First-principles data

formula	space group	theory	result
tetragonal SmBi2O4Br	P4/mmm, No. 123	r²SCAN	electron density-of-states effective mass 0.29 m₀; conduction band effective density of states Nc at 300 K 3.9e+18 cm⁻³; gap to the next-higher conduction band 2.02 eV; effective mass of a hole (m*h) 1.0 m₀; m*_DOS,h 2.0 m₀; effective density of states in the valence band at 300 K 7e+19 cm⁻³
tetragonal KTl2TaSe4	I-42m, No. 121	r2SCAN+rVV10	electron density-of-states effective mass 2.6 m₀; conduction band effective density of states Nc at 300 K 1.1e+20 cm⁻³; gap to the next-higher conduction band 0.01 eV; effective mass of a hole (m*h) 0.63 m₀; m*_DOS,h 1.4 m₀; effective density of states in the valence band at 300 K 4.2e+19 cm⁻³
monoclinic Na2MnPuS4	P2/m, No. 10	r²SCAN	electron density-of-states effective mass 20 m₀; conduction band effective density of states Nc at 300 K 2.3e+21 cm⁻³; gap to the next-higher conduction band in the same spin channel 0.00 eV; effective mass of a hole (m*h) 1.4 m₀; m*_DOS,h 1.6 m₀; effective density of states in the valence band at 300 K 5.1e+19 cm⁻³
monoclinic ScSe2	C2/m, No. 12	r²SCAN	electron density-of-states effective mass 1.6 m₀; conduction band effective density of states Nc at 300 K 5.1e+19 cm⁻³; gap to the next-higher conduction band 0.28 eV; effective mass of a hole (m*h) 0.92 m₀; m*_DOS,h 3.0 m₀; effective density of states in the valence band at 300 K 1.3e+20 cm⁻³
cubic BaCaHfZrO6	F-43m, No. 216	r²SCAN	electron density-of-states effective mass 1.4 m₀; conduction band effective density of states Nc at 300 K 4.3e+19 cm⁻³; gap to the next-higher conduction band 0.00 eV; effective mass of a hole (m*h) 2.0 m₀; m*_DOS,h 6.2 m₀; effective density of states in the valence band at 300 K 3.9e+20 cm⁻³
orthorhombic K2NiVS4	Fddd, No. 70	r2SCAN+rVV10	electron density-of-states effective mass 7.0 m₀; conduction band effective density of states Nc at 300 K 4.7e+20 cm⁻³; gap to the next-higher conduction band in the same spin channel 0.58 eV; effective mass of a hole (m*h) 5.9 m₀; m*_DOS,h 8.3 m₀; effective density of states in the valence band at 300 K 6e+20 cm⁻³
monoclinic GdNiB5O10	P21/c, No. 14	r2SCAN+U	electron density-of-states effective mass 15 m₀; conduction band effective density of states Nc at 300 K 1.4e+21 cm⁻³; gap to the next-higher conduction band in the same spin channel 0.00 eV; energy distance to the bottom of the conduction band of opposite spin 0.71 eV; effective mass of a hole (m*h) 10 m₀; m*_DOS,h 8.3 m₀
monoclinic Sr2CeCu2Se5	C2/m, No. 12	r²SCAN	electron density-of-states effective mass 23 m₀; conduction band effective density of states Nc at 300 K 2.7e+21 cm⁻³; gap to the next-higher conduction band 0.00 eV; effective mass of a hole (m*h) 1.6 m₀; m*_DOS,h 2.5 m₀; effective density of states in the valence band at 300 K 1e+20 cm⁻³